DFT results

CsUAgSe<sub>3</sub> (space group No. 63) | PBEsol | unit-cell volume (Z = 4) 697.9 Å³ | volume per atom 29.08 Å³